Ba$_3$P$_4$ (space group Fdd2) by HSE06+SOC => intrinsic thermopower at 600 K -284 μV/K, intrinsic thermopower at 900 K -308 μV/K
Pt5TlAs (space group P4/mmm) by HSE06+SOC => undoped a-axis Seebeck coefficient at 300 K -1 μV/K, undoped a-axis Seebeck coefficient at 600 K -1 μV/K, undoped a-axis Seebeck coefficient at 900 K -1 μV/K, undoped c-axis Seebeck coefficient at 300 K -3 μV/K, undoped c-axis Seebeck coefficient at 600 K -6 μV/K, undoped c-axis Seebeck coefficient at 900 K -10 μV/K
MoSb2O6 (space group P-1) by r2SCAN+SOC => intrinsic thermopower at 900 K -288 μV/K
ZnTe (space group P6$_4$22) by HSE06+SOC => undoped a-axis Seebeck coefficient at 900 K -517 μV/K, undoped c-axis Seebeck coefficient at 900 K -56 μV/K
Th$_3$N$_4$ (space group R$\bar{3}$m) by r2SCAN+SOC => undoped a-axis Seebeck coefficient at 900 K 166 μV/K, undoped c-axis Seebeck coefficient at 900 K -1090 μV/K
ZrRh$_3$B (space group Pm$\bar{3}$m) by HSE06+SOC => intrinsic thermopower at 300 K -11 μV/K, intrinsic thermopower at 600 K -12 μV/K, intrinsic thermopower at 900 K 0 μV/K
Ca$_2$GaGeN (space group P2$_1$/m) by HSE06+SOC => S (undoped, third-best conducting axis, 300 K) 92 μV/K, S (undoped, third-best conducting axis, 600 K) 6 μV/K, S (undoped, third-best conducting axis, 900 K) -38 μV/K
Ru2B3 (space group P63/mmc) by r2SCAN+SOC (remark: The undoped crystal's own electrons and holes change the coefficient by 10 μV/K or more up to 10²¹ per cm³ at 300 K, up to 10²¹ at 600 K and up to 10²¹ at 900 K, and the second set's often at heavier doping and lower temperature too. Those values hang on the overlap, and on giving electrons and holes the same relaxation time. r2SCAN can close a real gap) => intrinsic thermopower at 300 K 2 μV/K
tetragonal TlS (space group I4/mcm) by HSE06+SOC => undoped a-axis Seebeck coefficient at 600 K -29 μV/K, undoped a-axis Seebeck coefficient at 900 K -18 μV/K, undoped c-axis Seebeck coefficient at 600 K -664 μV/K, undoped c-axis Seebeck coefficient at 900 K -475 μV/K
CoAs2 (space group Pnnm) by HSE06+SOC => undoped a-axis Seebeck coefficient at 300 K 4 μV/K, undoped a-axis Seebeck coefficient at 600 K 10 μV/K, undoped a-axis Seebeck coefficient at 900 K 13 μV/K, Seebeck coefficient S$_b$ of the undoped material at 300 K 1 μV/K, Seebeck coefficient S$_b$ of the undoped material at 600 K 2 μV/K, Seebeck coefficient S$_b$ of the undoped material at 900 K -2 μV/K
Cu2AuAsSe4 (space group I-42m) by r2SCAN+SOC (remark: The undoped crystal's own electrons and holes change the coefficient by 10 μV/K or more up to 10²¹ per cm³ at 300 K, up to 10²¹ at 600 K and up to 10²¹ at 900 K, and the second set's often at heavier doping and lower temperature too. Those values hang on the overlap, and on giving electrons and holes the same relaxation time. r2SCAN can close a real gap) => undoped a-axis Seebeck coefficient at 300 K 20 μV/K, undoped a-axis Seebeck coefficient at 600 K 28 μV/K, undoped a-axis Seebeck coefficient at 900 K 32 μV/K, undoped c-axis Seebeck coefficient at 300 K 32 μV/K, undoped c-axis Seebeck coefficient at 600 K 52 μV/K, undoped c-axis Seebeck coefficient at 900 K 65 μV/K
MoSeS (space group P$\bar{6}$m2) by HSE06+SOC => undoped a-axis Seebeck coefficient at 600 K -265 μV/K, undoped a-axis Seebeck coefficient at 900 K -185 μV/K, undoped c-axis Seebeck coefficient at 600 K 1014 μV/K, undoped c-axis Seebeck coefficient at 900 K 704 μV/K